First-principles data

ZrPtGa in P-62m; r²SCAN; bulk modulus: 170 GPa
Sr3Zn2Sb4 in C2/m; r2SCAN+rVV10; bulk modulus: 42 GPa
C4H4N4Cl2 in P21/c; r2SCAN+rVV10; bulk modulus: 16 GPa
FeIrBr6 in P-31c; r2SCAN+U+rVV10; bulk modulus: 22 GPa
La4Mg3Ge in P4/mmm; r²SCAN; bulk modulus: 39 GPa
GdFe2SiC in Cmcm; r²SCAN; bulk modulus: 138 GPa